tetragonal LaYSbO₂ in #107 by DFT-r2SCAN -> shortest Y–O distance 2.24 angstrom, shortest La–O distance 2.35 angstrom, shortest Y–Sb distance 3.55 angstrom
CsAgSb2Cl8 in P-1 by r2SCAN+rVV10 -> shortest Sb–Cl distance 2.37 angstrom, shortest Ag–Cl distance 2.43 angstrom, shortest Cs–Cl distance 3.55 angstrom
orthorhombic CaAu₅Ga₂ in #71 by DFT-r2SCAN -> shortest Au–Ga distance 2.48 angstrom, shortest Ca–Au distance 3.27 angstrom
orthorhombic Cs₃HSe in #59 by r2SCAN+rVV10 -> shortest Cs–H distance 2.98 angstrom, shortest Cs–Se distance 3.50 angstrom
orthorhombic DyPaPo₄ in #44 by r2SCAN+rVV10 -> shortest Dy–Po distance 3.13 angstrom, shortest Pa–Po distance 3.16 angstrom, shortest Po–Po distance 3.19 angstrom
monoclinic Ti₂V₄Fe₃C₃ in #15 by DFT-r2SCAN -> shortest V–C distance 1.97 angstrom, shortest Ti–C distance 2.17 angstrom, shortest Fe–Fe distance 2.52 angstrom
RhAsTe in P213 by DFT-r2SCAN -> shortest Rh–As distance 2.52 angstrom, shortest As–Te distance 2.62 angstrom
Cu6Zn8Si in R-3 by DFT-r2SCAN -> shortest Cu–Si distance 2.37 angstrom, shortest Cu–Zn distance 2.44 angstrom
tetragonal DyNi₁₀Si₂ in #129 by DFT-r2SCAN -> shortest Ni–Si distance 2.29 angstrom, shortest Ni–Ni distance 2.37 angstrom, shortest Dy–Ni distance 2.87 angstrom
triclinic C₄H₁₆Mo₄N₂O₁₄ in #2 by r2SCAN+U+rVV10 -> shortest H–O distance 0.98 angstrom, shortest N–H distance 1.03 angstrom, shortest H–C distance 1.09 angstrom, shortest Mo–O distance 1.69 angstrom
rhombohedral RbPrS₂ in #166 by r2SCAN+rVV10 -> shortest Pr–S distance 2.89 angstrom, shortest Rb–S distance 3.34 angstrom
paramontroseite VO2 in Pnma by r2SCAN+U -> shortest V–O distance 1.86 angstrom
tetragonal NpTa₄O₁₂ in #139 by DFT-r2SCAN -> shortest Ta–O distance 1.94 angstrom, shortest Np–O distance 2.39 angstrom
hexagonal HfTiCSe in #187 by DFT-r2SCAN -> shortest Ti–C distance 2.22 angstrom, shortest Hf–C distance 2.27 angstrom, shortest Ti–Se distance 2.64 angstrom, shortest Hf–Se distance 2.75 angstrom
monoclinic Sc₃Al₂Ge₄ in #12 by DFT-r2SCAN -> shortest Al–Ge distance 2.53 angstrom, shortest Sc–Ge distance 2.77 angstrom
monoclinic silicon pyrophosphate by DFT-r2SCAN -> shortest P–O distance 1.50 angstrom, shortest Si–O distance 1.74 angstrom